orthorhombic CrFeMgO4 (space group No. 74) by hybrid DFT (HSE06) => theoretical lowest direct bandgap 2.67 eV
monoclinic C5H6N2OSe (space group No. 14) by hybrid DFT (HSE06) => theoretical lowest direct bandgap 3.40 eV, theoretical energy gap including spin-orbit interaction 3.20 eV
EuAl2Se2S2 (space group Cccm) by hybrid DFT (HSE06) => theoretical lowest direct bandgap 3.12 eV
tetragonal Ti2HfBeMg2Lu2O12 (space group No. 142) by hybrid DFT (HSE06) => theoretical lowest direct bandgap 4.37 eV